Ti2Ta2C3 [C2/m, monoclinic] by DFT (r2SCAN) -> interband ε2 (3 eV) 13, interband ε2 (5 eV) 11
Ti5Mo3 [Pmm2] by DFT (r2SCAN) -> interband ε2 (0.5 eV) 117, interband ε2 (0.75 eV) 65, interband ε2 (1 eV) 40, interband ε2 (1.25 eV) 30, interband ε2 (1.5 eV) 28, interband ε2 (2 eV) 25
ZrNbC2 [P4/mmm, tetragonal] by DFT (r2SCAN) -> interband ε2 (0.5 eV) 14, interband ε2 (0.75 eV) 13, interband ε2 (1 eV) 9.2, interband ε2 (1.25 eV) 7.5, interband ε2 (1.5 eV) 6.5, interband ε2 (2 eV) 7.2
Zr3Zn4 [I4/mmm, tetragonal] by DFT (r2SCAN) -> interband ε2 (0.5 eV) 64, interband ε2 (0.75 eV) 52, interband ε2 (1 eV) 39, interband ε2 (1.25 eV) 32, interband ε2 (1.5 eV) 24, interband ε2 (2 eV) 19
CaCu2Sb2 [P4/nmm, tetragonal] by DFT (r2SCAN) -> interband ε2 (0.5 eV) 23, interband ε2 (0.75 eV) 15, interband ε2 (1 eV) 11, interband ε2 (1.25 eV) 6.1, interband ε2 (1.5 eV) 4.5, interband ε2 (2 eV) 10
LaMg2InGa [I4mm, tetragonal] by DFT (r2SCAN) -> interband ε2 (0.5 eV) 60, interband ε2 (0.75 eV) 49, interband ε2 (1 eV) 32, interband ε2 (1.25 eV) 38, interband ε2 (1.5 eV) 25, interband ε2 (2 eV) 19
La2Al3Ge [R-3m, rhombohedral] by DFT (r2SCAN) -> interband ε2 (0.5 eV) 75, interband ε2 (0.75 eV) 58, interband ε2 (1 eV) 39, interband ε2 (1.25 eV) 36, interband ε2 (1.5 eV) 37, interband ε2 (2 eV) 25
CaNiRh2B [P4/mmm, tetragonal] by DFT (r2SCAN) -> interband ε2 (0.5 eV) 19, interband ε2 (0.75 eV) 16, interband ε2 (1 eV) 21, interband ε2 (1.25 eV) 26, interband ε2 (1.5 eV) 31, interband ε2 (2 eV) 27
Li2Sr2Ge3 [Cmcm] by DFT (r2SCAN) -> interband ε2 (0.5 eV) 34, interband ε2 (0.75 eV) 18, interband ε2 (1 eV) 8.3, interband ε2 (1.25 eV) 6.3, interband ε2 (1.5 eV) 5.9, interband ε2 (2 eV) 6.9
Pt2Ag2B [P4/mbm] by DFT (r2SCAN) -> interband ε2 (3 eV) 18, interband ε2 (5 eV) 5.9
LaHfPd6 [P4/mmm, tetragonal] by DFT (r2SCAN) -> interband ε2 (0.5 eV) 11, interband ε2 (0.75 eV) 12, interband ε2 (1 eV) 4.8, interband ε2 (1.25 eV) 4.7, interband ε2 (1.5 eV) 8.8, interband ε2 (2 eV) 28
YbPtGe2 [Immm] by DFT (r2SCAN) -> interband ε2 (0.5 eV) 61, interband ε2 (0.75 eV) 52, interband ε2 (1 eV) 26, interband ε2 (1.25 eV) 21, interband ε2 (1.5 eV) 20, interband ε2 (2 eV) 16
BaAgIn2 [R-3m] by DFT (r2SCAN) -> interband ε2 (3 eV) 13, interband ε2 (5 eV) 3.9
BaRu2Si2 [I4/mmm] by DFT (r2SCAN) -> interband ε2 (3 eV) 9.5, interband ε2 (5 eV) 6.2
ScTiCuZn [F-43m, cubic] by DFT (r2SCAN) -> interband ε2 (3 eV) 11, interband ε2 (5 eV) 6.4
Mn5Ge [Cmmm, orthorhombic] by DFT (r2SCAN) -> interband ε2 (0.5 eV) 58, interband ε2 (0.75 eV) 40, interband ε2 (1 eV) 30, interband ε2 (1.25 eV) 27, interband ε2 (1.5 eV) 19, interband ε2 (2 eV) 17